Calculated properties

Cs3Cu2Cl5 in Pnma; r2SCAN meta-GGA; total magnetic moment 0.00 μB/formula unit
Fe10CoPt in P-1; HISS (remark: another spin order may be lower); magnetic moment 31.31 μB/formula unit
rhombohedral LiH₃F₄ in R32, #155; DFT (PBE); net magnetic moment 0.00 μB per formula unit
cubic HgTe₂ in Pa3̄, #205; r²SCAN+rVV10; total magnetic moment 0.00 μB/formula unit